Calculated properties

V2Pd9Au [P4/mmm] | r2SCAN | volume 14.9 Å³/atom
copper zinc silicide Cu4Zn5Si [C2/m, #12] | r2SCAN | interband ε2 (3 eV) 12 | interband ε2 (5 eV) 5.7
Ag2O6SnTe [C2/m, #12] | r2SCAN | calculated least direct gap 0.19 eV | calculated band gap with spin-orbit coupling 0.06 eV
titanium nitride Ti4N [Cmmm, #65], (201) surface, outermost layer Ti, subsurface Ti2N | r2SCAN | tensile surface stress averaged over directions 1.4 N/m
Cu3F2O2 [P2_1/c, #14] | r²SCAN+U+rVV10 | bulk modulus 118 GPa
Na4NiCo3O8 [R-3m] | r²SCAN+U | volume 9.4 Å³/atom
lanthanum gold zinc germanide LaAuZnGe2 [I-4m2, #119] | r2SCAN | resistivity times mean free path along worst axis 30.4 ×10⁻¹⁶ Ω m²
FeIr5 intermetallic [Amm2, #38] | r2SCAN | elastic constant (C44) 172 GPa | elastic constant (C55) 103 GPa | elastic constant (C66) 117 GPa